[PET-OMAD-S (machine-learned potential)] wurtzite HgTe (P63mc), on the lattice of CdTe: bulk modulus K = 41 GPa [experiment: unstrained HgTe (cubic ZnS type, F-43m): bulk modulus 44 GPa (mean cation polyhedral modulus, equals crystal's by symmetry)]
[DFT (PBEsol)] hcp Zn (P6_3/mmc, No. 194): bulk modulus K = 82 GPa [experiment: bulk modulus 70 GPa (treated as isotropic)]
[DFT (PBEsol)] PtCu (P-6m2, No. 187): bulk modulus K = 227 GPa
[r2SCAN+rVV10] Cs2MgRuC6N6 (Fm-3m, No. 225): bulk modulus K = 58 GPa